Sn<sub>12</sub>CaNa<sub>10</sub> (I-43m) by r2SCAN+rVV10 => share of the heat-carrying phonons' scattering that is by four-phonon collisions at 300 K by the Boltzmann equation in r2SCAN 13.4 %